{"formula": "Pt2In", "sg": "P63/mmc", "xc": "MACE-MPA-0 (machine-learned potential)", "unit cell volume [Å³]": 103.4, "number of atoms in the cell": 6}
{"formula": "In3AsSb2", "sg": "P3m1", "xc": "PET-MAD-S 1.6 (machine-learned potential)", "unit cell volume [Å³]": 196.1, "number of formula units Z": 1}
{"formula": "GdSnO", "sg": "C2/m", "xc": "r2SCAN", "unit cell volume (12 atoms) [Å³]": 254.1, "volume per atom [Å³]": 21.17}
{"formula": "NaBa4Sb3O", "sg": "I4/mcm", "xc": "MACE-MPA-0+D3(BJ) (machine-learned potential)", "unit cell volume (36 atoms) [Å³]": 1202}
{"formula": "C4Br6", "sg": "C2/m", "xc": "LDA", "unit cell volume [Å³]": 509.4, "number of atoms in the cell": 20}
{"formula": "Ga2GeO5", "sg": "P-1", "xc": "r2SCAN+U", "unit cell volume [Å³]": 337.6, "number of formula units Z": 4}
{"formula": "ScAuSi", "sg": "P-6m2", "xc": "PBE", "unit cell volume (6 atoms) [Å³]": 107.5, "volume per atom [Å³]": 17.92}
{"formula": "BaSrTi2O6", "sg": "Fm-3m", "xc": "PBEsol+U", "unit cell volume [Å³]": 497.3, "number of atoms in the cell": 40}